Computed values

indium oxide fluoride in P4_2/m / HSE06 / calculated smallest valence-to-conduction band separation at the same k-point: 3.29 eV
rhombohedral tetraaluminium tricarbide / HSE06 / calculated smallest valence-to-conduction band separation at the same k-point: 2.89 eV
copper trifluoride in R-3c / r2SCAN+rVV10 / calculated smallest valence-to-conduction band separation at the same k-point: 1.90 eV
RbF3 in I4/mcm / HSE06 / calculated smallest valence-to-conduction band separation at the same k-point: 4.47 eV
caesium tetraiodoaluminate in I4_1/a / HSE06 / calculated smallest valence-to-conduction band separation at the same k-point: 4.21 eV
KScO2 in R-3m / HSE06 / calculated smallest valence-to-conduction band separation at the same k-point: 5.90 eV
AgCrF3 in C2/c / r2SCAN+U / calculated smallest valence-to-conduction band separation at the same k-point: 0.69 eV
Rb2PtTe2 in Immm / PBE / calculated smallest valence-to-conduction band separation at the same k-point: 1.33 eV
LuSbO4 in C2/c / HSE06 / calculated smallest valence-to-conduction band separation at the same k-point: 4.05 eV
MgFeH4 in Cmcm / HSE06 / calculated smallest valence-to-conduction band separation at the same k-point: 3.09 eV
SrLaO2I in Cmcm / HSE06 / calculated smallest valence-to-conduction band separation at the same k-point: 4.59 eV
olivine-type calcium thiosilicate / PBEsol / calculated smallest valence-to-conduction band separation at the same k-point: 2.99 eV
zinc carbodiimide in I-42d / HSE06 / calculated smallest valence-to-conduction band separation at the same k-point: 5.34 eV
LaGaO3 in Cmcm / HSE06 / calculated smallest valence-to-conduction band separation at the same k-point: 4.53 eV [observed: LaGaO3 (orthorhombic perovskite, Pnma): band gap = 4.4 eV]
Ca5Si2N6 in Cm / r2SCAN / calculated smallest valence-to-conduction band separation at the same k-point: 3.16 eV
cubic perovskite CsCaBr3 in Pm-3m / HSE06 / calculated smallest valence-to-conduction band separation at the same k-point: 5.97 eV
PbCl2-type strontium difluoride / HSE06 / calculated smallest valence-to-conduction band separation at the same k-point: 9.54 eV
NaGeCl3 in R3c / r2SCAN / calculated smallest valence-to-conduction band separation at the same k-point: 3.08 eV
MgMnWBr7 in P2 / r2SCAN+U+rVV10 / calculated smallest valence-to-conduction band separation at the same k-point: 1.94 eV
KBaRuO4 in P4/nmm / r2SCAN / calculated smallest valence-to-conduction band separation at the same k-point: 0.44 eV
KSrAs in P-62m / HSE06 / calculated smallest valence-to-conduction band separation at the same k-point: 0.97 eV
TlThF5 in P21/m / HSE06 / calculated smallest valence-to-conduction band separation at the same k-point: 5.75 eV
BaHgS2 in Pmc2_1 / HSE06 / calculated smallest valence-to-conduction band separation at the same k-point: 2.07 eV
Sc2CS in R-3m / HSE06 / calculated smallest valence-to-conduction band separation at the same k-point: 1.12 eV
Ba2SrBN3 in P4mm / HSE06 / calculated smallest valence-to-conduction band separation at the same k-point: 1.35 eV
BaRuCl6 in R-3m / r2SCAN+rVV10 / calculated smallest valence-to-conduction band separation at the same k-point: 0.58 eV
Ba3Sn2O5(OH)4 in C2 / r2SCAN+rVV10 / calculated smallest valence-to-conduction band separation at the same k-point: 2.78 eV
caesium tetraiodoferrate(III) in Pnma / r2SCAN+U+rVV10 / calculated smallest valence-to-conduction band separation at the same k-point: 1.56 eV
MnCr2V3O6(OH)6 in P1 / r2SCAN / calculated smallest valence-to-conduction band separation at the same k-point: 0.19 eV
VTcBr6 in P-31m / r2SCAN+U+rVV10 / calculated smallest valence-to-conduction band separation at the same k-point: 0.59 eV
AgCu3TiSe4 in P-43m / HSE06 / calculated smallest valence-to-conduction band separation at the same k-point: 2.36 eV
Lu4BiO4I in Cmmm / HSE06 / calculated smallest valence-to-conduction band separation at the same k-point: 1.19 eV